Computed values

1. Na2SiN2 (space group C2/m): r²SCAN volume of the conventional unit cell 154.0 Å³, number of atoms in the cell 10, volume per atom 15.40 Å³